MgHfIrAl (F-43m) by r2SCAN with spin–orbit coupling → SOC-induced valence-band spin splitting 29 meV, spin-splitting parameter α of the valence band 0.31 eV Å, spin splitting Δ_CB 0.00 meV
LaScTiIr2 (I-4m2, tetragonal) by DFT-r2SCAN → color coordinate L* 75, a* -1, yellowness (b*) 2, chroma in the CIE L*a*b* colour space 2